DFT results

Rh$_{5}$Pt$_{7}$ (C2/m, No. 12) by DFT-r2SCAN → logarithmic volume derivative of the magnetic moment 7.79, hydrostatic bulk modulus 244 GPa
MgCr$_{2}$V$_{2}$S$_{8}$ (Imm2, No. 44) by DFT-r2SCAN → average Bader charge of Mg 1.67 e, average Bader charge of Cr 1.41 e, average Bader charge of V 1.61 e, average Bader charge of S -0.96 e
Mg2Co2Al (Immm) by DFT-r2SCAN → magnetization M 0.00 μB/atom
AgRu$_{2}$(P$_{2}$O$_{7}$)$_{2}$ (P$\bar{1}$, No. 2) by DFT-r2SCAN → single-crystal elastic constant C11 153 GPa, single-crystal elastic constant C12 62.6 GPa, single-crystal elastic constant C13 60.1 GPa, single-crystal elastic constant C22 155 GPa, single-crystal elastic constant C23 74.8 GPa, single-crystal elastic constant C33 106 GPa
SrCaAgSb (F$\bar{4}$3m, No. 216) by B3PW91 (remark: doubtful) → calculated direct gap E$_{g}$,dir 0.587 eV
Cs$_{3}$Ta$_{2}$As$_{4}$O$_{12}$Cl (P$\bar{3}$, No. 147) by DFT-HSE06 → calculated minimum direct band gap 4.77 eV, calculated band gap in the presence of spin-orbit coupling 4.35 eV
La$_{2}$O$_{2}$Te (I4/mmm, No. 139), temperature: 600 K by DFT-r2SCAN → phonon frequency below which 50% of the heat is carried for a grain size of 100 nm 74 cm-1, phonon frequency below which 90% of the heat is carried for a grain size of 100 nm 346 cm-1
PtSSe (C2/m), +2.4% biaxial strain in the (100) plane by rev-vdW-DF2 → lowest optical-branch frequency at the BZ center (negative for an imaginary mode) 94.05 cm-1